First-principles data

[r²SCAN+rVV10] Sc2HfHg3C2 (P-3m1): integrated solar absorptance A_sol of an optically flat surface = 42 %, plasmonic quality factor −ε_1/ε_2 at 633 nm = 0.03, reflectance at 633 nm = 56 %, absolute reflectance anisotropy between polarizations at 633 nm = 0 points
[DFT-r2SCAN] Mg2Hg (P4/nmm, #129): integrated solar absorptance A_sol of an optically flat surface = 20 %, plasmonic quality factor −ε_1/ε_2 at 800 nm = 0.58, reflectance at 800 nm = 71 %, daylight transmittance at a film thickness of 10 nm = 21 %, absolute reflectance anisotropy between polarizations at 800 nm = 2 points, E_p,mid/E_p,max of the three principal plasma energies = 1
[DFT-r2SCAN] CaPt2B (P6_222, #180): integrated solar absorptance A_sol of an optically flat surface = 44 %, plasmonic quality factor −ε_1/ε_2 at 633 nm = 0.00, reflectance at 633 nm = 54 %, daylight transmittance at a film thickness of 10 nm = 25 %, absolute reflectance anisotropy between polarizations at 633 nm = 9 points, E_p,mid/E_p,max of the three principal plasma energies = 0.59
[r²SCAN+rVV10] K3Au2Hg (Cmcm): integrated solar absorptance A_sol of an optically flat surface = 64 %, plasmonic quality factor −ε_1/ε_2 at 633 nm = 0.00, reflectance at 633 nm = 26 %
[r²SCAN+rVV10] Hg3Cd (P6_3/mmc, #194): integrated solar absorptance A_sol of an optically flat surface = 18 %, plasmonic quality factor −ε_1/ε_2 at 633 nm = 1.72, reflectance at 633 nm = 76 %
[DFT-r2SCAN] Mg4Pt3 (P4/mmm, #123): integrated solar absorptance A_sol of an optically flat surface = 28 %, plasmonic quality factor −ε_1/ε_2 at 633 nm = 0.93, reflectance at 633 nm = 72 %, daylight transmittance at a film thickness of 10 nm = 34 %
[DFT-r2SCAN] LiSr2Mg3 (P63/mmc): integrated solar absorptance A_sol of an optically flat surface = 22 %, plasmonic quality factor −ε_1/ε_2 at 300 nm = 1.02, reflectance at 300 nm = 51 %, daylight transmittance at a film thickness of 10 nm = 57 %
[DFT-r2SCAN] PtCu3Al8 (Pm-3m, #221): integrated solar absorptance A_sol of an optically flat surface = 27 %, plasmonic quality factor −ε_1/ε_2 at 532 nm = 0.00, reflectance at 532 nm = 29 %, daylight transmittance at a film thickness of 10 nm = 54 %, absolute reflectance anisotropy between polarizations at 532 nm = 0 points